Simulation summary

Crystal, Space group, Case, Theory, Remark, Result
LaRh0.233Pt0.767, Cmcm, chemically disordered alloy, DFT (r2SCAN), -, mean separation between nearest-neighbor lanthanum and rhodium atoms 3.06 Å; mean separation between nearest-neighbor lanthanum and platinum atoms 3.10 Å; average Rh–Rh nearest-neighbor distance 3.08 Å; mean separation between nearest-neighbor rhodium and platinum atoms 3.04 Å; average Pt–Pt nearest-neighbor distance 3.03 Å
Nb4C2SiGe, P-6m2, "(11-20) surface, 8.0 Å film", HISS, -, density of states N(E) averaged over approximately EF ± 0.2 eV 0.317 states/eV per atom
BaCaTe4 (barium calcium telluride), P4/nbm, -, r2SCAN+rVV10 and r2SCAN, -, Fröhlich coupling constant α for electrons 0.892; electron-polaron binding energy Eb 17 meV; electron polaron effective mass 0.54 m_0; hole polaron coupling constant (Froehlich alpha) 0.734; hole polaron binding energy 14 meV; hole polaron effective mass 0.41 m_0
Sr3Bi2 intermetallic, R-3, holes, r2SCAN+SOC, "The undoped crystal's own electrons and holes change the coefficient by 10 μV/K or more up to 10¹⁸ per cm³ at 300 K, up to 10¹⁹ at 600 K and up to 10¹⁹ at 900 K, and the second set's often at heavier doping and lower temperature too. Those values hang on the gap, and on giving electrons and holes the same relaxation time. r2SCAN usually makes a gap too narrow. HSE06 gives these bands a gap of 0.25 eV", absolute Seebeck coefficient S(T = 600 K) at doping level N = 1e+18 cm⁻³ 110 μV/K; absolute Seebeck coefficient S(T = 600 K) at doping level N = 1e+19 cm⁻³ 201 μV/K; absolute Seebeck coefficient S(T = 600 K) at doping level N = 1e+20 cm⁻³ 91 μV/K
Cu3AgAu4 intermetallic, Pmma, -, hybrid DFT (HSE06), -, calculated Eg 0.00 eV
LaPd2AlSn, P4/nmm, -, DFT (r2SCAN), -, total DOS at the Fermi energy calculated with SOC 0.58 per eV per atom
Cd3Se2S (010) surface, Cc, "top layer Cd2SeS, then Cd2Se2", r2SCAN+rVV10, -, surface energy 0.52 J m⁻²
Ti3Rh5Al4 intermetallic, Pmm2, -, MACE-MPA-0 (machine-learned potential), -, ΔEf -0.78 eV per atom
LaGaTe2 (lanthanum gallium telluride), P21/m, "Se on the Te site (Se(Te)), Wyckoff site 2e at 0.7, 0.25, 0.42, growth conditions giving the lowest defect formation energy", r2SCAN+rVV10 with HSE06 band edges, -, E_form (EF at midgap) 0.31 eV
Sc2C(0001)/V2AlC(0001) junction, -, -, r2SCAN+rVV10, -, W_sep 3.19 J m⁻²; shortest nearest-neighbor distance across the interface 2.85 Å; contact potential difference Φ(Sc2C) − Φ(V2AlC) -0.694 eV
Pd8Cu2Sn, C2/m, -, DFT (r2SCAN), -, total DOS at the Fermi energy calculated with SOC 0.60 per eV per atom
zircon-type HoAsO4 (310) surface, -, -, r2SCAN+rVV10, -, surface energy 1.11 J m⁻²
BiTlF6 (bismuth thallium fluoride), Fm-3m, -, GLLB-SC, -, calculated Eg 3.68 eV
Mn2NiIn3 intermetallic, P4/mmm, -, DFT (r2SCAN), -, unit-cell edge length a 3.053 Å; c lattice constant 11.12 Å; ρ 8.221 g cm⁻³; mean nearest-neighbour distance 2.809 Å
La2OSeF2 (10-14) surface, R-3m, "top layer F, then La, from the bulk band edges", hybrid DFT (HSE06), -, surface ionization energy 5.59 eV
quartz-type BAsO4, P3121, -, DFT (r2SCAN), -, electron band mass 0.64 m_0
ZrPd2Zn3 intermetallic, P6/mmm, -, DFT (r2SCAN), -, unscreened Drude plasma frequency ħω_p 4.72 eV; lowest unscreened intraband plasma energy over electric-field directions 4.04 eV; first (lowest) plasmon energy 12.22 eV; localised surface plasmon Q factor (−ε1/ε2) for 633 nm light 0.12; solar absorptance αs (opaque) 39 %; luminous transmittance T_lum for a 10 nm thin film 27 %
Zn2InSbO6 (0001) surface, R3, -, DFT (r2SCAN), may be polar, surface energy 1.38 J m⁻²
RbKRhCl6, P312, -, r2SCAN+rVV10 shifted to the HSE06 gap, -, refractive index perpendicular to the c axis at 589 nm 2.06; refractive index n in the crystallographic c direction at λ = 589 nm 4.02
Mn3FeCo2Ni6 intermetallic, Pmm2, biaxially strained by +1% in the (001) plane, DFT-PBEsol, -, magnetic moment per atom 1.34 Bohr magnetons per atom
half-Heusler TaRuSb, -, holes, HSE06+SOC, -, "max. power factor/τ (Seebeck magnitude ≥ 100 μV/K, T = 300 K) 23 ×10¹⁰ W/(m K² s)"
Y2PdGa10 intermetallic, I4/mmm, -, DFT (r2SCAN), -, yttrium electric field gradient (Vzz) 2.20 ×10²¹ V/m²; Y quadrupolar asymmetry parameter ηQ 0.00; palladium electric field gradient (Vzz) 1.93 ×10²¹ V/m²; Pd quadrupolar asymmetry parameter ηQ 0.00; modulus of the palladium nuclear quadrupole coupling e²Qq/h 30.8 MHz; highest Pd NQR frequency 9.24 MHz
SrMg2PtSi (strontium magnesium platinum silicide), I4mm, -, DFT (r2SCAN), -, Re εr at 633 nm wavelength -2.0; imaginary permittivity ε″ at 633 nm 18
CuTiSe2, Cm, -, DFT (r2SCAN), the magnetic order is undecided, max. atomic moment 0.75 μ_B; magnetization 0.00 T; abs(P(EF)) 0.00 %; magnetic energy difference ΔE = E_other − EFM (lowest-energy other order) -1 meV per magnetic atom